Calculated properties

With r2SCAN0, we obtain for monoclinic MgBe3H4F4 in C2, no. 5 a computed band gap of 8.3 eV.

With DFT-r2SCAN, we obtain for monoclinic Fe2RuCo5Ni2 in Cm, no. 8 a computed band gap of 0.0 eV.

With evGW0, we obtain for trigonal Mg4CdTe5 in P3m1, no. 156 a computed band gap of 3.1 eV.

Calculations on VHP2O7 in P21 with DFT-HSE06 yield a computed band gap of 3.2 eV.

Calculations on tetragonal Zn2Pt5Cu in I4/mmm, no. 139 (on the lattice of Mg2Pt5Cu) with DFT-PBEsol yield a computed band gap of 0.0 eV.

Calculations on triclinic Zn2GaV3O11 in P-1, no. 2 with DFT-r2SCAN yield a computed band gap of 2.9 eV.

Calculations on scheelite-type EuWO4 with PBE0 yield a computed band gap of 3.0 eV.

With DD-r2SCANH, we obtain for cubic KBaP in F-43m, no. 216 a computed band gap of 2.2 eV.

In experiments on Tl3TaS4 (I-43m), the optical gap is 2.6 eV (optical transmittance edge). With mBJ, we obtain for cubic Tl3TaS4 in I-43m, no. 217 (on the r2SCAN+rVV10 structure) a computed band gap of 3.1 eV.

With DFT-r2SCAN, we obtain for cubic Pb2ScBiO6 in Fm-3m, no. 225 a computed band gap of 2.5 eV.

With DFT-HSE06, we obtain for rhombohedral ZnMn2SnO6 in R3, no. 146 a computed band gap of 2.1 eV.

Calculations on monoclinic Ir8Ni3 in C2/m, no. 12 (at 5 GPa) with DFT-r2SCAN yield a computed band gap of 0.0 eV.